| Compound | Space group | Theory | Result |
|---|---|---|---|
| Na$_3$VB$_6$O$_{13}$ | P2$_1$2$_1$2$_1$ | MS2 | cell volume V 978.0 Å³; number of atoms in the cell 92 |
| Ag$_2$CuIn$_9$ | C2/m | DFT (r2SCAN) | unit cell volume 564.8 Å³; number of formula units Z 2; volume per atom 23.53 Å³ |
| SrAl2 | I41/amd | DFT (PBE) | unit-cell volume (12 atoms) 330.4 Å³ |
| CdZnO2 | Cmc21 | r²SCAN+D3(BJ) | cell volume V (16 atoms) 204.0 Å³ |
| C$_{11}$H$_{12}$FIN$_4$O$_3$ | P1 | rVV10 | conventional cell volume 315.3 Å³; number of atoms in the cell 32; volume per atom 9.854 Å³ |
| ScAgSe$_2$ | P$\bar{4}$2$_1$m | PET-OMat-S (machine-learned potential) | volume of the conventional unit cell (Z = 2) 176.5 Å³ |
| Ca$_4$Mg$_6$ZnIn$_3$ | P1 | DFT (PBEsol) | unit cell volume (Z = 1) 361.4 Å³; volume per atom 25.82 Å³ |
| BaMgGa | Pnma | DFT (PBE) | unit-cell volume (Z = 4) 362.5 Å³ |
| Ag$_3$BiSe$_4$ | C2/m | AM05 | volume of the conventional unit cell (Z = 2) 359.8 Å³ |
| Al8Pb | I4/mmm | DFT (PBEsol) | unit cell volume (Z = 2) 325.6 Å³ |
| PtAgC | P$\bar{3}$ | DFT (r2SCAN) | cell volume (Z = 24) 1019 Å³ |
| MgZnO2 | Cm | rigid-ion Morse (force field) | unit cell volume 284.4 Å³; number of formula units Z 6 |
| tetragonal BaO$_2$ | I4/mmm | hybrid DFT (HSE06) | unit cell volume (Z = 2) 99.27 Å³; volume per atom 16.54 Å³ |
| SrLaAl | P6$_3$/mmc | DFT (r2SCAN) | unit cell volume (6 atoms) 196.6 Å³ |
| ordered Sn$_{0.5}$Si$_{0.5}$C | P3m1 | MACE-MPA-0 (machine-learned potential) | unit cell volume 161.2 Å³; number of atoms in the cell 12 |
| Nb$_6$As$_7$ | P$\bar{6}$m2 | DFT (r2SCAN) | unit cell volume (13 atoms) 236.1 Å³; volume per atom 18.16 Å³ |